Calculated properties

Q: What does r2SCAN+rVV10 give for MoSeTe5V2 (Cm, no. 8)?
A: The band gap pressure coefficient is -108 meV/GPa, the calculated band gap volume deformation potential is 2.82 eV, the log-log slope of magnetic moment versus volume is 1.63 and the bulk modulus B is 26.2 GPa.